ZrCrGe in Pnma by r²SCAN => elastic constant (C44) 91.8 GPa, elastic constant (C55) 74.8 GPa, elastic constant (C66) 112 GPa
Be2Sn2AsP3 in C2 by r²SCAN => elastic constant (C44) 66.0 GPa, elastic constant (C55) 48.2 GPa, elastic constant (C66) 65.4 GPa, elastic constant (C15) -12.3 GPa, elastic constant (C25) -0.9 GPa, elastic constant (C35) 12.3 GPa